[hybrid DFT (HSE06)] Rb2OsBr4F2 (C2/m): calculated least direct gap = 2.18 eV
[hybrid DFT (HSE06)] MgSnI4 (C2/m): calculated least direct gap = 2.82 eV, calculated band gap with spin-orbit coupling = 2.48 eV, calculated least direct gap with spin-orbit coupling = 2.66 eV